First-principles data

orthorhombic NaAl5Ti2O12 (space group #55) by r2SCAN meta-GGA -> cell volume V (40 atoms) 406.0 Å³